First-principles data

compound, space group, theory, R at λ = 450 nm [%], R at λ = 550 nm [%], R at λ = 633 nm [%], R at λ = 650 nm [%]
CaRhZn2Ga, Imm2, DFT (r2SCAN), 51, 54, 62, 64
Ba2AgTl3, Cm, DFT (r2SCAN), 57, 54, 56, 57
Co3B, Pnma, DFT (r2SCAN), 58, 59, 62, 62
Al₂Au₂Nd, P4/nmm, DFT (r2SCAN), 42, 46, 55, 57
Nb₃CrSr₄O₁₂, Im3̄m, r²SCAN+U, 14, 9, 5, 4
Bi₃Ca₇O₂, Cmmm, r²SCAN+rVV10, 36, 34, 30, 29
Sn₂AuSb, R3m, r²SCAN+rVV10, 73, 73, 76, 76
IrCr₃Hf₂, P6₃/mmc, DFT (r2SCAN), 56, 56, 57, 57
Al₃Ga₂La₃, Cmcm, DFT (r2SCAN), 50, 50, 51, 52
Rh₂NiCo, P4/mmm, DFT (r2SCAN), 68, 70, 70, 70
IrFeZr₂, P4/mmm, DFT (r2SCAN), 48, 50, 51, 52
CuFe₃Hf₄, P4/mmm, DFT (r2SCAN), 46, 47, 47, 47
Ir₂Sr₃Ge₄, C2/m, DFT (r2SCAN), 42, 42, 40, 41
TiBaSe₃, P6₃/mmc, r²SCAN+rVV10, 28, 26, 31, 31
Bi₂SbSe₃, P3̄m1, r²SCAN+rVV10, 61, 53, 48, 47
HfMgSc₂, P4/mmm, DFT (r2SCAN), 47, 60, 58, 56
BiPt₂Ca₅, I4/mcm, DFT (r2SCAN), 41, 34, 38, 37
PdNiScSi₃, I4/mmm, DFT (r2SCAN), 45, 50, 51, 50
Bi₄Ba₃O₁₂, Im3̄m, DFT (r2SCAN), 12, 9, 7, 6
In₄Pt₃PdBa₂, P4̄m2, DFT (r2SCAN), 42, 60, 64, 65
YScPt, P-62m, DFT (r2SCAN), 37, 42, 46, 47
AlHf4N2S, P-6m2, DFT (r2SCAN), 54, 52, 53, 53
Al₂Pd₃NiHf₂, P3m1, DFT (r2SCAN), 45, 39, 35, 37
Ca₄Ge₅Si₂, P2/m, DFT (r2SCAN), 50, 47, 45, 45